r2SCAN+rVV10 gives PrP3O9·5H2O (No. 2) a density of 2.71 g/cm³ and an energy above competing phases of 36 meV/atom.